Simulation summary

We ran r²SCAN on O12 Sr4 Ti3 Zn1 (space group Im-3m, #229) and found that its electrons per atom (filled shells, Zn 3d) is 9.8, its band centre from the Fermi level (filled shells, Zn 3d) is -5.05 eV, its electrons per atom (filled shells, Ti 3d) is 2.0, its band centre from the Fermi level (filled shells, Ti 3d) is -3.21 eV, its electrons per atom (filled shells, O 2p) is 5.0 and its band centre from the Fermi level (filled shells, O 2p) is -2.12 eV.
We ran r2SCAN+rVV10 on Am2 Cl8 Cs1 (space group C2/m, #12) and found that its electrons per atom (filled shells, Cs 5p) is 6.0, its band centre from the Fermi level (filled shells, Cs 5p) is -6.21 eV, its electrons per atom (filled shells, Am 6d) is 1.9, its electrons per atom (filled shells, Am 5f) is 6.1, its band centre from the Fermi level (filled shells, Am 5f) is -0.94 eV and its electrons per atom (filled shells, Cl 3p) is 5.3.